DFT results

a-Ti₀.₈₂Al₀.₁₈O₁.₉₁ by r2SCAN+rVV10 (remark: a learned potential made the glass) → vibrational entropy at 300 K 1.95 k_B per atom, zero-point energy (ZPE) 77.5 meV/atom